DFT results

formula, space group, functional, result
Sr10Fe5WMo4O30, "P-1, No. 2", r²SCAN+U, B0 160 GPa
HfV4S8, "P63/mmc, No. 194", r²SCAN shifted to the HSE06 gap, "computed onset–gap separation (E_onset − E_gap) 0.02 eV; direct-transition absorption onset at α = 10 × 10⁴ cm⁻¹ 1.27 eV; α at 589 nm (direct transitions only) 31 per μm; ideal solar cell efficiency η (thickness L = 0.5 μm, direct absorption) 32.5 %"